rhombohedral yttrium oxyfluoride, Sᵢ diffusion, q=-2 by r2SCAN (remark: In r2SCAN a form with the displaced host atom further from the guest, or the host further rearranged, lies up to 0.2 eV below the lowest compact form) => ΔE_m for migration in the (0 0 1) plane 0.76 eV, upper-bound migration barrier for 3D percolation 2.50 eV
diamond-cubic silicon, Mgᵢ diffusion, q=+2 by r2SCAN => E_m (3D) 1.08 eV
WS2, Ti migration by the interstitial mechanism, bulk 2H, charge +1, unpaired electrons: 3 by CCSD(T) embedded in RPA+ (remark: The program warned of gap_may_close; The region's orbitals weren't clearly set apart from the rest in both structures, so the two regions may not be alike; The program warned of embedding_open_shell_cut and gap_may_close; this method missed its lab check) => ΔE_m for migration in the (0 0 1) plane 0.95 eV
Cu2O (space group Pn-3m), As migration by the interstitial mechanism, cuprite, charge -1 by HSE06 (remark: The lowest form's or the saddle's largest moves, in the smaller cell and then in HSE06, add up to over 0.8 Å, so HSE06's value is less sure) => E_m (3D) 0.93 eV
α-quartz germanium dioxide, Liᵢ diffusion, q=+1 by HSE06 (remark: this method missed its lab check) => diffusion barrier along [0 0 1] 0.19 eV
Y2O3 (space group Ia-3), Al migration by the interstitial mechanism, bixbyite, charge +3 by r2SCAN => E_m (3D) 1.87 eV
ZnS, Zr migration by the interstitial mechanism, zinc-blende, charge +2 by HSE06 (remark: this method missed its lab check) => E_m (3D) 0.81 eV
polar orthorhombic hafnium oxide, Ruᵢ diffusion, q=+2 by RPA+ on r2SCAN's orbitals (remark: this method missed its lab check) => diffusion barrier along [0 0 1] 3.60 eV